Simulation summary

Mg₂TiZn₆ (space group P6/mmm) by BEEF-vdW => conventional cell volume 149.6 Å³, number of formula units Z 1
CaSnO₂ (space group R3m) by PBE => unit-cell volume (hexagonal axes) 210.4 Å³, number of atoms in the cell 12
Sr₄Pb₃O₁₀ (space group I4/mmm) by SevenNet-0 (machine-learned potential) => volume of the conventional unit cell (Z = 2) 549.8 Å³
Fe₆CoRh (space group P-4m2) by PBEsol => volume of the conventional unit cell (16 atoms) 188.5 Å³
spinel MgSc2Se4 (space group Fd-3m) by r2SCAN => volume of the unit cell (56 atoms) 1396 Å³, volume per atom 24.92 Å³
Ba₂ZnV₂O₈ (space group P2₁/c) by r2SCAN0 => unit-cell volume (Z = 4) 782.1 Å³, volume per atom 15.04 Å³
Au₂AsPO₈ (space group C2) by PET-OMat-S (machine-learned potential) (remark: doubtful: it relaxed to a cell whose proportions differ from the given one's by over 8%) => unit cell volume (24 atoms) 384.2 Å³
Sc₅Pt₄Ga (space group P4/mmm) by PBEsol => conventional cell volume 175.1 Å³, number of atoms in the cell 10
Ti₂IrPtNi₂Zn₂ (space group P-4m2) by HSE06 => volume of the conventional unit cell 108.4 Å³, number of formula units Z 1
Cs₃RbGd₄Se₈ (space group R-3m) by PBEsol => unit cell volume (hexagonal axes) 1514 Å³, number of formula units Z 3
Ga₄P₃As (space group R3m) by PBEsol => unit-cell volume (hexagonal axes, 24 atoms) 496.8 Å³
rock-salt TiN (space group Fm-3m) by r2SCAN => volume of the conventional unit cell (Z = 4) 75.76 Å³